Simulation summary

r2SCAN gives trigonal Hf<sub>6</sub>SiBi<sub>2</sub> (P31m, no. 157) an a of 7.560 angstrom and a c-axis lattice parameter of 3.916 angstrom.